Computed values

Compound; Space group; Method; Result
Co2MnSe4; Fd-3m; DFT-r2SCAN; "rms atomic displacement of cobalt per Cartesian direction at 0 K 0.038 Å; rms atomic displacement of manganese per Cartesian direction at 0 K 0.045 Å; rms atomic displacement of selenium per Cartesian direction at 0 K 0.039 Å"
CsCl-type IrAl; -; DFT-r2SCAN; "rms atomic displacement of iridium per Cartesian direction at 0 K 0.026 Å; rms atomic displacement of aluminum per Cartesian direction at 0 K 0.045 Å"
cadmium indium selenide; I-42m, #121; r²SCAN+rVV10; "rms atomic displacement of cadmium per Cartesian direction at 0 K 0.047 Å; rms atomic displacement of indium per Cartesian direction at 0 K 0.042 Å; rms atomic displacement of selenium per Cartesian direction at 0 K 0.046 Å"
RbGaS2; C2/c; r²SCAN+rVV10; "rms atomic displacement of rubidium per Cartesian direction at 0 K 0.054 Å; rms atomic displacement of gallium per Cartesian direction at 0 K 0.044 Å; rms atomic displacement of sulfur per Cartesian direction at 0 K 0.056 Å"
SrAu3Ge; P4/nmm, #129; DFT-r2SCAN; "rms atomic displacement of strontium per Cartesian direction at 0 K 0.048 Å; rms atomic displacement of gold per Cartesian direction at 0 K 0.044 Å; rms atomic displacement of germanium per Cartesian direction at 0 K 0.043 Å"
CoGaAlO4; P4122; r²SCAN+U; "rms atomic displacement of cobalt per Cartesian direction at 0 K 0.039 Å; rms atomic displacement of gallium per Cartesian direction at 0 K 0.035 Å; rms atomic displacement of aluminum per Cartesian direction at 0 K 0.042 Å; rms atomic displacement of oxygen per Cartesian direction at 0 K 0.050 Å"
Mg2Mo3O8; P63mc, #186; r²SCAN+U; "rms atomic displacement of magnesium per Cartesian direction at 0 K 0.048 Å; rms atomic displacement of molybdenum per Cartesian direction at 0 K 0.029 Å; rms atomic displacement of oxygen per Cartesian direction at 0 K 0.051 Å"
famatinite-type Cu3SbSe4; -; DFT-r2SCAN; "rms atomic displacement of copper per Cartesian direction at 0 K 0.053 Å; rms atomic displacement of antimony per Cartesian direction at 0 K 0.039 Å; rms atomic displacement of selenium per Cartesian direction at 0 K 0.044 Å"